r2SCAN+rVV10 run on SrMg3SiN4 in I41/a finished: volume of the unit cell (144 atoms) = 1786 Å³, volume per atom = 12.40 Å³
HSE06 run on Pt2NiCuAl6 in P3m1 finished: cell volume = 150.9 Å³, number of formula units Z = 1
PBEsol run on FeNiZn4Cd2 in P4/mmm finished: conventional cell volume (Z = 1) = 114.0 Å³, volume per atom = 14.25 Å³
r2SCAN run on LaPd3In2 in Pnma finished: volume of the unit cell (Z = 4) = 483.6 Å³
PET-OMat-S (machine-learned potential) run on YAg2Al3 in P6/mmm finished: volume of the conventional unit cell (18 atoms) = 347.1 Å³
SCAN run on CuAu-type NbIr finished: unit-cell volume (Z = 1) = 30.91 Å³, volume per atom = 15.45 Å³
r2SCAN+SOC run on Sc2ZrPdCu2Al3 in Amm2 (remark: doubtful: it relaxed to a cell whose proportions differ from the given one's by over 8%) finished: volume of the conventional unit cell (Z = 2) = 305.1 Å³
LDA run on ordered GaTeBr0.5I0.5 in Cm finished: cell volume (12 atoms) = 383.3 Å³, volume per atom = 31.94 Å³
PBE0 run on BeO in Fm-3m finished: volume of the unit cell (Z = 4) = 47.08 Å³
PBE run on Cu2CdI4 in I-42m finished: unit-cell volume = 484.5 Å³, number of formula units Z = 2
PBE run on ZrTi2N3 in P-3m1 finished: cell volume = 62.78 Å³, number of formula units Z = 1
r2SCAN+rVV10 run on Ba2Zn2Sb3 in C2/m finished: unit cell volume = 875.8 Å³, number of formula units Z = 4
PET-OMat-S (machine-learned potential) run on PbHfO3 in R3m finished: cell volume V (hexagonal axes) = 219.0 Å³, number of formula units Z = 3
Stillinger-Weber (force field) run on ZnCd7SeTe7 in Pmm2 finished: cell volume V = 517.9 Å³, number of formula units Z = 1
PBEsol run on NaBiS2 in P4/mmm finished: unit cell volume (4 atoms) = 89.49 Å³
r2SCAN run on Mg2FeH6 in Fm-3m finished: cell volume V = 255.5 Å³, number of formula units Z = 4
SevenNet-l3i5 (machine-learned potential) run on FeBrCl in P4/nmm finished: volume of the conventional unit cell (Z = 2) = 131.4 Å³, volume per atom = 21.90 Å³
PBEsol run on In5Sb4Bi in Imm2 finished: volume of the unit cell (20 atoms) = 706.2 Å³
r2SCAN+U run on KNiPO4 in Pna2_1 finished: volume of the unit cell = 392.8 Å³, number of formula units Z = 4
LAK run on TaWC2 in Pmm2 finished: unit-cell volume (Z = 1) = 44.75 Å³, volume per atom = 11.19 Å³
r2SCAN+U run on CrF2 in C2/c finished: conventional cell volume = 167.0 Å³, number of atoms in the cell = 12
HSE06 run on CaAgBi2 in P4/nmm finished: unit cell volume (Z = 2) = 217.9 Å³
LDA run on V7Ir in Im-3m finished: unit cell volume (16 atoms) = 203.3 Å³
MACE-MPA-0 (machine-learned potential) run on Sr2TiPbO6 in C2/m finished: unit-cell volume = 274.4 Å³, number of formula units Z = 2